At the r²SCAN level, Ga$_{4}$Rh$_{2}$Ca$_{3}$ in C2/m, #12 shows a unit cell volume of 377.5 Å³ and a number of formula units Z of 2. At the SevenNet-l3i5 (machine-learned potential) level, CsZnI3 in Cmc21 shows a unit cell volume of 1030 Å³ and a number of formula units Z of 4. According to PBEsol, PbTe$_{2}$ in I4/mcm, #140 has a unit cell volume of 385.3 Å³ and a number of formula units Z of 4. At the r²SCAN level, GaMgF$_{5}$ in C222$_{1}$, #20 shows a unit cell volume (28 atoms) of 306.9 Å³ and a volume per atom of 10.96 Å³. At the PBEsol level, Cr$_{2}$TaB$_{4}$ in Immm, #71 shows a unit cell volume (14 atoms) of 120.7 Å³. At the r²SCAN level, spinel magnesium orthogermanate shows a unit cell volume of 561.1 Å³ and a number of atoms in the cell of 56. At the PET-OMat-S+D3(BJ) (machine-learned potential) level, La2S3 in C2/c shows a unit cell volume (Z = 4) of 604.9 Å³. At the r2SCAN+U level, NiKAsF$_{6}$ in P3, #143 shows a unit cell volume (9 atoms) of 140.2 Å³ and a volume per atom of 15.58 Å³. According to PET-OMat-S+D3(BJ) (machine-learned potential), TaCu$_{3}$TeSe$_{3}$ in R3m, #160 has a unit cell volume (hexagonal axes, 24 atoms) of 535.4 Å³. According to LDA, 2H-WSSe has a unit cell volume of 109.1 Å³ and a number of formula units Z of 2. At the r²SCAN level, Pd4Au4Bi in I4/mmm shows a unit cell volume of 308.8 Å³ and a number of formula units Z of 2. At the r²SCAN level, titanium disilicide (TiSi$_{2}$) in Fm$\bar{3}$m, #225 shows a unit cell volume of 209.3 Å³ and a number of formula units Z of 4. At the PBEsol level, NiCoCu$_{6}$ in P$\bar{6}$m2, #187 shows a unit cell volume (8 atoms) of 88.68 Å³ and a volume per atom of 11.08 Å³. At the PBE+D3(BJ) level, Mo$_{2}$WNbS$_{8}$ in P3m1, #156 shows a unit cell volume of 211.2 Å³ and a number of formula units Z of 1. According to PBE, Sc$_{4}$Se$_{3}$S in Pm$\bar{3}$m, #221 has a unit cell volume of 158.8 Å³ and a number of formula units Z of 1. At the EAM (force field) level, cobalt monoaluminide (CoAl) in P4/mmm, #123 shows a unit cell volume of 26.15 Å³ and a number of formula units Z of 1. According to rev-vdW-DF2, NbAs$_{2}$Se$_{2}$ in R$\bar{3}$m, #166 has a unit cell volume (hexagonal axes, Z = 3) of 335.4 Å³ and a volume per atom of 22.36 Å³. At the LDA level, CrWGe$_{2}$Si$_{2}$ in Amm2, #38 shows a unit cell volume (Z = 2) of 157.9 Å³. At the PBEsol level, cubic indium(III) nitride shows a unit cell volume (8 atoms) of 124.2 Å³. According to N12, ZnCsRbO$_{2}$ in I4mm, #107 has a unit cell volume (10 atoms) of 252.6 Å³ and a volume per atom of 25.26 Å³. At the PET-MAD-S 1.6 (machine-learned potential) level, RuVAs in F$\bar{4}$3m, #216 shows a unit cell volume of 191.3 Å³ and a number of formula units Z of 4. According to r2SCAN+rVV10, ReTiB in Cmcm, #63 has a unit cell volume (Z = 4) of 139.7 Å³. At the r²SCAN level, PaY$_{3}$Li$_{3}$S$_{8}$ in R$\bar{3}$m, #166 shows a unit cell volume (hexagonal axes, Z = 3) of 1003 Å³. At the Tersoff (force field) level, germanium (Ge) in P4$_{3}$2$_{1}$2, #96 shows a unit cell volume of 261.4 Å³ and a number of atoms in the cell of 12.